Simulation summary

We ran HSE06 hybrid DFT on MgZnK2F6 in Fm-3m and found that its computed VBM–CBM gap is 8.08 eV.